Simulation summary

B2 AlNi, dilute As impurity by r²SCAN (remark: it replaces Al) => heat of solution ΔH_sol at the solubility limit 1.01 eV, ΔV 1.6 Å³ per solute atom